First-principles data

When ZrMo3C2N2 in Pmmm (on the lattice of ZrNb3C2N2) is calculated with HSE06 hybrid DFT, the calculated bandgap energy is 0.00 eV. We ran HSE06 with spin–orbit coupling on negative charge carriers (e⁻) in ZnS₂ in Pa3̄, No. 205 and found that its peak relaxation-time-normalized power factor at 300 K is 24 ×10¹⁰ W/(m K² s), its peak relaxation-time-normalized power factor at 600 K is 62 ×10¹⁰ W/(m K² s) and its peak relaxation-time-normalized power factor at 900 K is 92 ×10¹⁰ W/(m K² s). When PuY₄Se₅ in Immm, No. 71 is calculated with r2SCAN meta-GGA, the avg. Bader charge (Y) is 1.71 e, the avg. Bader charge (Pu) is 1.31 e and the avg. Bader charge (Se) is -1.63 e. We ran r²SCAN+rVV10 on Cu₂CsAtCl₂ in P2₁/m, No. 11 and found that its avg. Bader charge (Cs) is 0.85 e, its avg. Bader charge (Cu) is 0.42 e, its avg. Bader charge (At) is -0.26 e and its avg. Bader charge (Cl) is -0.72 e. When Pd₅Ni₅Co₂ in C2/m, No. 12 is calculated with r2SCAN meta-GGA, the normalized volume derivative of the magnetic moment, (V/M)(dM/dV) is 0.46 and the K is 190 GPa. We ran PBE0 on F on O's site next to interstitial H in rhombohedral LaAlO3 in R-3c and found that its Eb for F_O⁺¹ + Hᵢ⁺¹ → (F_O–Hᵢ)⁺² (positive means attraction) is -0.07 eV. When a 2D sheet of ThNAt in P4/nmm, No. 129 (1 layer) is calculated with rVV10, the cleavage energy is 0.37 J/m². When NaCeMo2O8 in I-4 is calculated with r²SCAN+U, the energy separation to the next valence band of the same spin is 2.63 eV and the energy separation between the spin-up and spin-down valence-band maxima is 2.64 eV. When FrBrF4 in Immm is calculated with r2SCAN meta-GGA, the conduction-band effective mass along a is 3.5 m₀, the me* along c is 3.8 m₀ and the electron m* (∥ b) is 6.5 m₀. When GaZrMg₂ in P4/mmm, No. 123 is calculated with r2SCAN meta-GGA, the C_abs/V of a small sphere in water (400–700 nm) is 16 μm²/μm³ and the C_abs/V of a small sphere in water (700–1350 nm) is 5.4 μm²/μm³. We ran r²SCAN+rVV10 on C₁₁H₁₃F₃O₇ in P2₁, No. 4 and found that its electron effective mass perpendicular to the bc plane is 2.7 m₀, its electron m* (∥ b) is 2.8 m₀ and its me* along c is 7.6 m₀. We ran MACE-MPA-0 (machine-learned potential) on Sr₃Ba₃Ge₂O₂ in R3̄m, No. 166 and found that its average volume per atom is 28.6 A^3/atom. When AlGaNP in Pmc2₁, No. 26 (at 9 GPa) is calculated with r2SCAN meta-GGA, the calculated direct gap Eg,dir is 0.782 eV. We ran r²SCAN with spin–orbit coupling on FeBaSi₃ in I4mm, No. 107 and found that its total spin magnetisation (μ₀M_spin) is 0.23 T. When InZnCaBr₅ in C2/c, No. 15 is calculated with r²SCAN+rVV10, the energy above hull (E_hull) is 34 meV/atom, the cohesion energy is 3.14 eV atom⁻¹ and the mass per unit volume is 3.94 g/cc. We ran r²SCAN with spin–orbit coupling on Pt₂IrFe₃ in P4/mmm, No. 123 and found that its magnetocrystalline anisotropy energy per unit volume is -13.2 MJ/m³ and its magnetic anisotropy energy (MAE) is -2.3 meV per magnetic atom. We ran r2SCAN meta-GGA on V₂Ba₂O₇ in P1̄, No. 2 and found that its average energy of the polar longitudinal-optic modes is 39 meV. When CrRu2ZnGa in Pmmn (2 + 2 superlattice) is calculated with DFT (PBEsol), the near-Fermi-level density of states (DOS, window half-width ≈ 0.4 eV) is 0.547 states/eV per atom, the spin polarization near the Fermi level is 45.53 % and the maximum local spin moment is 1.261 Bohr magnetons. When Np₂MnCs₂S₆ in C2/m, No. 12 is calculated with r²SCAN+rVV10, the Cs 5p orbital occupancy per atom is 6.0, the occupied Cs 5p band center relative to the valence band maximum is -8.52 eV, the Mn 3d orbital occupancy per atom is 5.3, the occupied Mn 3d band center relative to the valence band maximum is -2.56 eV, the Np 6d orbital occupancy per atom is 2.3 and the Np 5f orbital occupancy per atom is 3.9. We ran HSE06 hybrid DFT on In₂Cu₂SeS₃ in C2, No. 5 and found that its net spin moment is 0.00 μ_B/atom. We ran HSE06 hybrid DFT on VGa₃O₇ in R3m, No. 160 and found that its calculated direct gap Eg^dir is 5.02 eV and its calculated band gap with SOC is 4.99 eV. We ran r2SCAN meta-GGA on CrMo₅Ta₆ in Immm, No. 71 and found that its avg. Bader charge (Ta) is 0.53 e, its avg. Bader charge (Mo) is -0.63 e and its avg. Bader charge (Cr) is -0.04 e. When La₄Sb₂AsN₂ in C2/m, No. 12 is calculated with r²SCAN+rVV10, the N-2p N(EF) per eV per N atom is 0.21. When PtCo₃Si₄ in R3, No. 146 is calculated with r2SCAN meta-GGA, the net spin moment is 0.00 μ_B/atom. We ran r2SCAN meta-GGA on ilmenite-type SnMgO₃ in R3̄, No. 148 and found that its maximum directional lattice thermal conductivity at 300 K from the Boltzmann transport equation with r2SCAN is 14.07 W/(m·K). When V₃Nb₃Sb₂ in Pmm2, No. 25 is calculated with r2SCAN meta-GGA, the total DOS at the Fermi energy calculated with SOC is 0.37 per eV per atom. We ran r²SCAN+rVV10 on DyPmRb₂Se₄ in P2/m, No. 10 and found that its splitting of the top two valence bands is 0.00 eV. When CsCmPo₂ in R3̄m, No. 166 is calculated with r²SCAN+rVV10, the Cm-site μ_spin magnitude (incl. SO coupling) is 6.73 Bohr magnetons. We ran r2SCAN meta-GGA on a neutral V vacancy in Cu2V2O7 in Fdd2 (V-rich) and found that its formation energy of the unrelaxed defect is 15.41 eV and its total moment difference (final − initial) is 1 Bohr magnetons. When Ru₅Ti₄Ge in P4/mmm, No. 123 is calculated with r2SCAN meta-GGA, the shear modulus is 115 GPa, the Young's modulus E is 297 GPa, the transverse contraction ratio is 0.29, the mass per unit volume is 8.99 g/cc, the K is 234 GPa and the Ranganathan–Ostoja-Starzewski anisotropy index is 0.40. We ran r²SCAN+rVV10 shifted to the HSE06 gap on Sn₂BaTe₃ in P3̄m1, No. 164 and found that its calculated absorption threshold measured from the band-gap energy is 0.29 eV, its photon energy at which the direct absorption coefficient reaches 10 μm⁻¹ is 1.78 eV, its absorption coefficient at 589 nm from direct transitions is 31 per μm and its ideal PCE at 0.5 μm absorber thickness (direct transitions only) is 26.0 %. We ran r²SCAN+U+rVV10 on VRbCl₃ in P6₃/mmc, No. 194 and found that its ΔEf is -1.93 eV atom⁻¹.